Computed values

triclinic SrZrP2O8 (011) surface (P-1), O-terminated, with 2 O beneath, from the bulk band edges by HSE06 hybrid DFT -> E_vac − E_CBM 2.66 eV
cubic Mn3As (Pm-3n) by r2SCAN meta-GGA (remark: doubtful) -> volume per atom 14.9 A^3/atom
triclinic MgCrVP2O8F2 (P-1) by r2SCAN+U -> crystal density 3.39 g/cc, formation energy with respect to competing phases 39 meV per atom
K2NiF4-type Rb2MgF4 (I4/mmm), anion: F by r2SCAN meta-GGA -> hydrolysis energy (forming HF) 0.54 eV per H₂O
hexagonal Sr3CoC3N3 (0001) surface (P6_3/m), Sr3CoC3N3-terminated, with Sr3CoC3N3 beneath, from the bulk band edges by r2SCAN meta-GGA -> E_vac − E_CBM 1.47 eV
trigonal Hg7K2 (10-11) surface (P-3m1), terminated by half a layer of K, with Hg beneath by r2SCAN meta-GGA -> WF 2.48 eV
monoclinic CsTi(C2O4)2·5H2O (P2_1/m) by r2SCAN+U+rVV10 -> average atomic basin volume of cesium from Bader analysis 34.5 Å^3, average atomic basin volume of titanium from Bader analysis 8.1 Å^3, average atomic basin volume of hydrogen from Bader analysis 1.7 Å^3, average atomic basin volume of carbon from Bader analysis 4.4 Å^3, average atomic basin volume of oxygen from Bader analysis 15.7 Å^3
tetragonal AlZnCa4 (P4/mmm) by r2SCAN meta-GGA -> mean net atomic charge of Ca from Bader analysis 1.14 e, mean net atomic charge of Zn from Bader analysis -2.42 e, mean net atomic charge of Al from Bader analysis -2.14 e
monoclinic ZrYO3 (C2) by strained cells' stresses (r2SCAN) -> longitudinal elastic constant cl (input to AMSET) 276 GPa
hexagonal AlIrNb (P-62m) by r2SCAN meta-GGA -> stiffness matrix element C11 364 GPa, stiffness matrix element C12 197 GPa, stiffness matrix element C13 132 GPa, stiffness matrix element C33 351 GPa, stiffness matrix element C44 99.4 GPa
monoclinic TaAl2C2 (C2/m), C2/m order by PET-OMAD-S (machine-learned potential) -> arithmetic mean of the Voigt and Reuss shear moduli 74.46 GPa, Hill Young's modulus EH 195.4 GPa, frequency of the highest optical mode at Γ in the computed cell 709.3 cm-1, ΔE vs. C2/c order 7.205 meV per atom, ν_VRH 0.312, longitudinal wave velocity of the polycrystalline aggregate 6.100 km s⁻¹
CdGa7 (Fm-3m) by BLYP -> volume per atom 22.0 A^3/atom
monoclinic C8H8O14P2Sn4 (P2_1/c) by r2SCAN+rVV10 -> pressure coefficient of the band gap dE_g/dP -158 meV/GPa, calculated derivative of the band gap with respect to ln V 3.28 eV, calculated volume deformation potential of the minimum direct band gap 2.68 eV, modulus of hydrostatic compression 20.7 GPa
orthorhombic SnGaON (Pca2_1), at 600 K by r2SCAN+rVV10 -> κL ∥ a (within one 100 nm grain) 6.5 W/mK, intragrain lattice thermal conductivity along b for a grain size of 100 nm 0.76 W/mK, phonon thermal conductivity in the c direction inside one 100 nm grain 8.1 W/mK
hexagonal Nb3MnS6 (P6_322) by r2SCAN meta-GGA -> mean phonon frequency ⟨ω⟩ for Mn atoms 148 cm-1, mean phonon frequency ⟨ω⟩ for Nb atoms 204 cm-1, mean phonon frequency ⟨ω⟩ for S atoms 294 cm-1
orthorhombic In4Co2Hf5 (Pbam) by r2SCAN meta-GGA -> EFG tensor eigenvalue Vzz for Co 4.89 ×10²¹ V/m², η of the EFG at Co 0.32, absolute value of the nuclear quadrupole coupling constant of cobalt 49.7 MHz, highest Co NQR frequency 10.5 MHz
Al7P3AsSb3 (R3m) by DFT (PBEsol) (remark: without LO-TO splitting) -> highest Γ-point phonon frequency 438 cm-1
Ni2V2O7 (C2/m) by r2SCAN+U -> formation energy from the elements -1.94 eV atom⁻¹
rhombohedral PtMn2Ba3O9 (R-3m) by r2SCAN+U and HSE06 -> total (electronic + ionic) dielectric constant 19.9
hexagonal Ti2CS (P6_3/mmc), free holes by r2SCAN + spin-orbit coupling (remark: The undoped crystal's own electrons and holes change the coefficient by 10 μV/K or more up to 10²¹ per cm³ at 300 K, up to 10²¹ at 600 K and up to 10²¹ at 900 K, and the second set's often at heavier doping and lower temperature too. Those values, of which some even have their sign reversed, hang on the overlap, and on giving electrons and holes the same relaxation time. r2SCAN can close a real gap) -> Seebeck coefficient at 300 K and a carrier concentration of 1e+18 cm⁻³ -23 μV K⁻¹, Seebeck coefficient at 300 K and a carrier concentration of 1e+19 cm⁻³ -23 μV K⁻¹, Seebeck coefficient at 300 K and a carrier concentration of 1e+20 cm⁻³ -22 μV K⁻¹, Seebeck coefficient at 300 K and a carrier concentration of 1e+21 cm⁻³ -6 μV K⁻¹
rhombohedral Pd4W (R-3m) by r2SCAN+rVV10 -> G 36 GPa, Young's modulus 103 GPa
C6H4Cl2O2 (P21/c) by r2SCAN+rVV10 -> electron density-of-states effective mass 5.7 m₀, effective density of states in the conduction band at 300 K 3.5e+20 cm^-3, energy separation to the next conduction band 0.00 eV, hole eff. mass 7.7 m₀, valence band DOS mass 13 m₀, effective valence band density of states (300 K) 1.1e+21 cm^-3
D022 Al3Nb (100) surface, 3.8 Å film by r2SCAN meta-GGA -> mean nearest-neighbour distance 2.644 Å, film thickness (nucleus to nucleus) 1.958 Å, shortest nearest-neighbor distance 2.620 Å
orthorhombic GaMn6LaGe5 (Amm2) by r2SCAN meta-GGA -> germanium 4p density of states at the Fermi energy per eV per germanium atom 0.18